First-principles data

CdAlBr5 [Immm, no. 71] was studied in r2SCAN, where its unit cell volume (14 atoms) equals 424.1 Å³.
Within rev-vdW-DF2, α-TiNBr [Pmmn] is found to have a unit cell volume (Z = 2) of 110.1 Å³.
TaVSi2As2 [P4mm] was studied in HSE06, where its unit cell volume equals 89.73 Å³, its number of formula units Z equals 1 and its volume per atom equals 14.95 Å³.
Within r2SCAN, CuIn [P6/mmm, no. 191] is found to have a unit cell volume of 110.2 Å³, a number of atoms in the cell of 6 and a volume per atom of 18.36 Å³.
Within PBEsol, Hg3Zn3Se4Te2 [Cm, no. 8] is found to have a unit cell volume of 655.9 Å³, a number of formula units Z of 2 and a volume per atom of 27.33 Å³.
Within r2SCAN, La5Y2Ga7O21 [R3] is found to have a unit cell volume (hexagonal axes) of 2438 Å³ and a number of formula units Z of 6.
Sr2NaAuO4 [P4/mmm] was studied in HSE06, where its unit cell volume (Z = 1) equals 118.6 Å³.
Sn4C2TeSe [P-6m2, no. 187] was studied in N12 (remark: doubtful: it relaxed to a cell whose proportions differ from the given one's by over 8%), where its unit cell volume equals 155.6 Å³, its number of formula units Z equals 1 and its volume per atom equals 19.44 Å³.